HSE06+BSE gives KAg₂YCl₆ (R3̄) a binding energy of the lowest direct exciton of 1.270 eV, an energy of the lowest bright exciton of 3.680 eV and a refractive index at 589 nm with excitons of 1.837.
optB88-vdW gives Cs₃K₂AuSb₂ (R3̄m) ((0001)-plane biaxial strain: +1.2%) a theoretical band gap of 0.92 eV.
HSE06 + SOC gives In₀.₁₂₅Ga₀.₈₇₅As₀.₇₅Sb₀.₂₅/MgS₁₋ₓTeₓ (x = 0.4375) (substrate: InP(110)) (remark: this method failed a lab check: barrier for electrons) an electron barrier from the first layer into the second of 1.030 eV.
r2SCAN predicts that NaLa₂(CO₃)₃F (P6̄m2) has a nearest neighbours (C–O) of 1.28 Å, a nearest neighbours (La–F) of 2.38 Å and a nearest neighbours (Na–O) of 2.38 Å.
r2SCAN gives Nb₂CoPt (P4/mmm) a width of hyperbolic range of 0.00 eV and a mean interband ε2 from 800 to 2500 nm of 45.
vdW-DF3-opt2 gives CaZn₂P₂ (P3̄m1) a theoretical least direct gap of 0.97 eV.
r2SCAN gives Mg₈PtAg₂ (C2/m) a states at Fermi level with spin-orbit coupling of 0.33 per eV per atom.
r2SCAN predicts that Sc3Sb2Te (P-3m1) has a shear modulus of 42 GPa and a Young's modulus of 104 GPa.
r2SCAN gives CdZn₂In₂O₆ (R3m) (under 2.5 GPa) a lowest optical phonon at the zone centre (negative if imaginary) of 40.05 cm⁻¹.
r2SCAN+rVV10 with HSE06 band edges gives the CaF₂(110)/In(101) interface an electron barrier of 3.72 eV.
r2SCAN gives Ti8Zn (I4/mmm) a wavelength (dip in reflectance) of 430 nm and a reflectance (dip in reflectance) of 49 %.
r2SCAN gives CuAgIn (Ima2) a resistivity times mean free path along worst axis of 23.2 ×10⁻¹⁶ Ω m².